With r²SCAN+U, we obtain for K2NiO10P2W in P41212 a mean electron effective mass of 7.60 m_e.
Calculations on C6H4N2O in P21/c (under 0.5 GPa pressure) with rVV10 (remark: doubtful: the result may have an error that comes from the set-up or the analysis) yield a mean electron effective mass of 7.73 m_e.